r2SCAN predicts that ZrAs2O7 (P212121) has a volume of the conventional unit cell of 663.6 Å³ and a number of atoms in the cell of 40.